Computed values

[r2SCAN] Ni3Pd4Zn (P4/mmm): mass per unit volume = 10.51 g/cm³, energy relative to competing phases = 79 meV atom⁻¹, cohesive energy (E_coh) = 4.09 eV/atom, density of states at the Fermi energy = 1.04 per eV per atom
[r²SCAN+U] cobalt tantalum oxide (Co₂Ta₂O₇) (#12): mass per unit volume = 6.66 g/cm³
[r2SCAN] Fe₃GeH (#221): mass per unit volume = 7.79 g/cm³, energy relative to competing phases = 63 meV atom⁻¹, cohesive energy (E_coh) = 4.04 eV/atom, density of states at the Fermi energy = 0.48 per eV per atom
[r²SCAN+rVV10] glassy In₀.₇₄Sn₀.₂₆O₁.₆₃ (remark: a learned potential made the glass): dens. = 6.80 g/cm³